{"formula": "lanthanum chromium osmium oxide LaCrOsO6", "sg": "P-31c", "xc": "r2SCAN+rVV10", "remark": "the magnetic order is undecided", "magnetic moment [μB per formula unit]": 5.00}
{"formula": "sodium scandium protactinium telluride Na4Sc3PaTe8", "sg": "R-3m", "xc": "r2SCAN+rVV10", "magnetic moment [μB per formula unit]": 0.30}
{"formula": "Ba2La7As3S6", "sg": "I4/mmm", "xc": "r²SCAN", "magnetic moment [μB per formula unit]": 0.00}
{"formula": "intermetallic TaRhCoZn", "sg": "F-43m", "xc": "LDA", "magnetic moment [μB per formula unit]": 0.00}
{"formula": "ZnMnS2", "sg": "P3m1", "xc": "PBEsol", "remark": "other calculations of this phase find no net moment", "magnetic moment [μB per formula unit]": 5.00}
{"formula": "Pt2VTeSe5", "sg": "Cm", "xc": "HSE06", "remark": "another spin order may be lower", "magnetic moment [μB per formula unit]": 0.98}
{"formula": "L12 FePd3", "sg": "Pm-3m", "xc": "r²SCAN", "magnetic moment [μB per formula unit]": 4.41}
{"formula": "lithium manganese antimonide LiMn4Sb3", "sg": "I-4m2", "xc": "r2SCAN+rVV10", "magnetic moment [μB per formula unit]": 0.00}